Calculated properties

At the r²SCAN level, CaPt2Si2 in P4/nmm shows a permittivity at 633 nm (ε1) of -8.8 and a permittivity at 633 nm (ε2) of 12.